Task: estimate the r²SCAN result for a-SiO2/largely crystalline HfO2 with a mixed CO_x–LuO_x layer (75% C, 25% Lu) (remark: a learned potential made the glass).
Answer: threshold voltage shift -0.466 V, increase in stack thickness 3.512 Å and formation energy per cation from the crystalline oxide -0.017 eV